compound; space group; method; result
B2 AlRu; -; PBE; "volume of the unit cell 27.30 Å³; number of formula units Z 1"
trigonal Ag2Pt; #164; r2SCAN; "cell volume 48.99 Å³; number of atoms in the cell 3"
orthorhombic Au2Y3; #65; HSE06; cell volume V (Z = 2) 268.3 Å³
zinc-blende CdSe; F-43m; r2SCAN; "cell volume 229.9 Å³; number of formula units Z 4; volume per atom 28.73 Å³"